Simulation summary

Within r2SCAN, Ti2V4Ga3C3 (C2/c) is found to have a unit cell volume of 589.0 Å³, a number of atoms in the cell of 48 and a volume per atom of 12.27 Å³.
Within PBEsol, MgCd3 (I4/mmm) is found to have a unit cell volume of 165.7 Å³ and a number of atoms in the cell of 8.